First-principles data

Q: What does r2SCAN give for a (001) slab of orthorhombic Zr2BN (space group Cmcm) (film 8.0 angstroms in thickness)?
A: The surface energy is 2.64 J/m2.

Task: estimate the r2SCAN result for a (110) slab of cubic FePtSb6 (space group Pn-3) (spin polarization neglected) (remark: may be polar).
Answer: surface energy 0.98 J/m2

Task: estimate the r2SCAN+rVV10 result for a (0001) slab of rhombohedral TlInSeS (space group R3m) (remark: may be polar).
Answer: surface energy 0.68 J/m2

Task: estimate the r2SCAN result for the (201) surface of Be2ZnP2 (space group P-4m2).
Answer: surface energy 0.64 J/m2